Al2 Fe1 Ir2 Zn1 Zr3 (space group Amm2) by r²SCAN => unit cell volume (Z = 2) 302.9 Å³
Bi1 Sb3 Te6 (space group R3m) by r2SCAN+rVV10 => unit cell volume (hexagonal axes) 999.8 Å³, number of formula units Z 3
Mn3Cr(PO4)4 (space group P-1) by r2SCAN+U => unit cell volume (Z = 1) 265.2 Å³
Li1 Mn2 O6 Sb1 (space group P4mm) by PBE+U => unit cell volume 116.8 Å³, number of atoms in the cell 10
H6 Li1 Mn1 Rb1 Tl1 (space group P3m1) by MACE-MPA-0 (machine-learned potential) => unit cell volume (Z = 1) 134.9 Å³, volume per atom 13.49 Å³
dysprosium platinum silicide (DyPt2Si2) (space group I4/mmm) by r²SCAN => unit cell volume 170.2 Å³, number of atoms in the cell 10, volume per atom 17.02 Å³
Au2 Ge1 S4 Zn1 (space group I-4) by OFR2 => unit cell volume 333.6 Å³, number of formula units Z 2
samarium thallium selenide (SmTlSe2) (space group R-3m) by HSE06 => unit cell volume (hexagonal axes) 364.9 Å³, number of formula units Z 3
Be1 Ge2 O7 Sr2 (space group P-421m) by r²SCAN => unit cell volume 321.4 Å³, number of formula units Z 2, volume per atom 13.39 Å³
Ag1 Sb1 Se1 Te1 (space group R3m) by r2SCAN+rVV10 => unit cell volume (hexagonal axes) 306.7 Å³, number of formula units Z 3
FeNiPt2 intermetallic (space group P-1) by r²SCAN => unit cell volume (8 atoms) 108.4 Å³
strontium cobalt oxide (Sr2Co2O5) (space group P4/mmm) by r2SCAN+U => unit cell volume (Z = 1) 112.2 Å³
Mg2SeI2 (space group P-3m1) by r2SCAN+D3(BJ) => unit cell volume 140.7 Å³, number of formula units Z 1
Zr2Al intermetallic (space group I4/mcm) by PET-OMat-S (machine-learned potential) => unit cell volume 252.2 Å³, number of atoms in the cell 12
C1 F1 O3 Rb3 (space group R3m) by r2SCAN+rVV10 => unit cell volume (hexagonal axes, Z = 3) 439.4 Å³
strontium platinum silicide (SrPtSi3) (space group I4mm) by LAK => unit cell volume 185.7 Å³, number of atoms in the cell 10